First-principles data

- ZnGa3ON3 in No. 1: r2SCAN+rVV10 unit cell volume 365.4 Å³, number of formula units Z 4
- MoTa2W5 in No. 6: MACE-MPA-0 (machine-learned potential) unit cell volume 132.0 Å³, number of formula units Z 1, volume per atom 16.49 Å³
- ordered BaZr0.5Ti0.5O3 in No. 123: SevenNet-l3i5 (machine-learned potential) unit cell volume 143.3 Å³, number of atoms in the cell 10
- Cd4S3 in No. 166: DFT-r2SCAN unit cell volume (hexagonal axes, Z = 3) 448.7 Å³